We ran DFT-r2SCAN on the 99Ru Mössbauer spectrum of TaNi2Ru (P4/mmm) and found that its δIS (Ru, rel. to Ru metal) is 0.00 mm/s, its nuclear quadrupole coupling constant of ruthenium is -0.54 mm/s, its principal EFG component Vzz at the Ru site is -6.99 ×10²¹ V/m² and its ηQ(Ru) is 0.00.

We ran DFT-r2SCAN on the Mössbauer signal from 99Ru nuclei in Pt2RuSc4 (R-3m) and found that its δIS (Ru, rel. to Ru metal) is -0.18 mm/s and its nuclear quadrupole coupling constant of ruthenium is 0.01 mm/s.

We ran DFT-r2SCAN on the Mössbauer signal from 99Ru nuclei in RuV11 (Immm) and found that its δIS (Ru, rel. to Ru metal) is 0.27 mm/s, its nuclear quadrupole coupling constant of ruthenium is -0.06 mm/s, its principal EFG component Vzz at the Ru site is -0.81 ×10²¹ V/m² and its ηQ(Ru) is 0.67.

We ran DFT-r2SCAN on the Mössbauer signal from 99Ru nuclei in Ba3O9Ru2Sr (P-3m1) and found that its δIS (Ru, rel. to Ru metal) is 0.06 mm/s, its nuclear quadrupole coupling constant of ruthenium is -0.07 mm/s, its principal EFG component Vzz at the Ru site is -0.92 ×10²¹ V/m² and its ηQ(Ru) is 0.00.